First-principles data

| compound | space group | method | result |
|---|---|---|---|
| RuSn4 | I4/mmm | r2SCAN meta-GGA | Vzz at the Ru nucleus 3.66 ×10²¹ V/m²; asymmetry parameter η of the Ru EFG tensor 0.00; unsigned quadrupole coupling constant (QCC) of Ru 40.7 MHz; maximum ruthenium nuclear quadrupole resonance (NQR) frequency 12.2 MHz; Vzz at the Sn nucleus 16.8 ×10²¹ V/m²; asymmetry parameter η of the Sn EFG tensor 0.47 |
| ScZn2Ga3 | Cmmm | r2SCAN meta-GGA | Vzz at the Sc nucleus -0.51 ×10²¹ V/m²; asymmetry parameter η of the Sc EFG tensor 0.51; unsigned quadrupole coupling constant (QCC) of Sc 2.73 MHz; maximum scandium nuclear quadrupole resonance (NQR) frequency 0.570 MHz; Vzz at the Zn nucleus 0.76 ×10²¹ V/m²; asymmetry parameter η of the Zn EFG tensor 0.42 |